* cubic LiNi2Be intermetallic (space group Fm-3m), (331)-oriented surface, spin-unpolarized: DFT (PBEsol) surface energy 1.9 J/m²
* Hf6C5 (space group C2/m), (10-1) surface, ending in Hf6C5 over Hf6C5: r2SCAN meta-GGA surface energy 2.0 J/m²
* rhombohedral iron nickel germanide (FeNi3Ge4) (space group R3), (10-11)-oriented surface: r2SCAN meta-GGA surface energy 0.8 J/m²
* rhombohedral Tb(HCO2)3 (space group R3m), (11-20)-oriented surface, top layer O, then H, C and O: r2SCAN meta-GGA surface energy 0.2 J/m²
* C15 Co2Hf (space group Fd-3m), (110)-oriented surface: r2SCAN meta-GGA surface energy 2.6 J/m²
* cubic Sc2CuAu intermetallic (space group Fm-3m), (110)-oriented surface, top layer Sc2CuAu, then Sc2CuAu: r2SCAN meta-GGA surface energy 1.3 J/m²
* monoclinic FeSn16B7F56 (space group Cm), (20-1)-oriented surface: r²SCAN+rVV10 surface energy 0.2 J/m²
* orthorhombic ZrTiPd intermetallic (space group Amm2), (010)-oriented surface: r²SCAN+rVV10 surface energy 2.1 J/m²
* monoclinic Co4PtNi8 intermetallic (space group C2/m), (110)-oriented surface, 9.6 Å slab: EAM (force field) surface energy 2.3 J/m²
* V5SiC2 (space group I4/mcm), (101) surface, ending in half a plane of V over V and C: r2SCAN meta-GGA surface energy 3.2 J/m²
* La2TeS2 (space group P-3m1), (0001) surface: r²SCAN+rVV10 surface energy 0.6 J/m²
* trigonal barium iridium oxide (Ba4Ir2O9) (space group P-3m1), (01-12)-oriented surface, top layer a half layer of O, then Ir, 2 O and BaO: r2SCAN meta-GGA surface energy 0.5 J/m²
* tetragonal Mn7Pd9 intermetallic (space group I4/mmm), (111)-oriented surface, top layer Mn7Pd9, then Mn7Pd9: r2SCAN meta-GGA surface energy 1.6 J/m²
* rhombohedral ZnYAsO (space group R-3m), (11-20)-oriented surface, 3.9 Å slab: SOGGA (remark: doubtful: it includes the strain energy of another functional's geometry) surface energy 0.8 J/m²
* CdGeO3 ilmenite (space group R-3), (11-23)-oriented surface: r2SCAN meta-GGA surface energy 0.9 J/m²
* cubic yttrium zirconium nitride (YZr3N) (space group Pm-3m), (211)-oriented surface: r2SCAN meta-GGA surface energy 1.4 J/m²
* orthorhombic samarium indium sulfide (Sm3InS6) (space group Pnnm), (010)-oriented surface, top layer a half layer of In, then S: r2SCAN meta-GGA surface energy 0.9 J/m²
* triple perovskite Nb2NiBa3O9, (0001)-oriented surface: r2SCAN meta-GGA surface energy 1.0 J/m²
* In4ZrTiSe10 (space group P1), (011) surface: r²SCAN+rVV10 (remark: perhaps lowered by a distortion) surface energy 0.4 J/m²
* Co3In2O8 (space group C2/m), (110) surface, ending in O over O and In: r2SCAN meta-GGA surface energy 1.4 J/m²
* monoclinic SrSbO2Cl (space group P21/m), (010)-oriented surface, 4.2 Å slab: r²SCAN+rVV10 surface energy 0.5 J/m²
* tetragonal Al2SiO (space group I-42d), (101)-oriented surface, top layer a half layer of Al, then O: r2SCAN meta-GGA surface energy 0.8 J/m²
* orthorhombic LiAs3O8 (space group Cmmm), (100)-oriented surface: r2SCAN meta-GGA surface energy 0.3 J/m²
* triclinic Mn13Ge2I24 (space group P-1), (001)-oriented surface: r²SCAN+U+rVV10 surface energy 0.1 J/m²
* tetragonal spinel Mn2CdO4, (103)-oriented surface: r2SCAN meta-GGA (remark: may be polar) surface energy 1.1 J/m²
* rhombohedral MoMn4Fe3 intermetallic (space group R-3m), (10-11)-oriented surface: r2SCAN meta-GGA surface energy 2.0 J/m²
* orthorhombic lithium yttrium aluminum boride (LiY2AlB8) (space group Amm2), (131)-oriented surface: DFT (PBEsol) surface energy 2.1 J/m²
* rhombohedral CoNi4 intermetallic (space group R-3m), (10-11)-oriented surface, top layer Ni, then Ni and Co: r2SCAN meta-GGA surface energy 2.6 J/m²
* orthorhombic lanthanum aluminum silicide (La2AlSi) (space group Amm2), (010)-oriented surface, 6.7 Å slab: r²SCAN+SOC surface energy 1.2 J/m²
* triclinic Al3LiNaK5Ge2O12 (space group P1), (111)-oriented surface: r2SCAN meta-GGA surface energy 0.9 J/m²
* CaBe3O4 (space group P-62c), (10-10) surface: r2SCAN meta-GGA (remark: perhaps lowered by a distortion) surface energy 1.1 J/m²
* triclinic K2S2O8 (space group P-1), (001)-oriented surface, top layer O, then O and K: r2SCAN meta-GGA surface energy 0.2 J/m²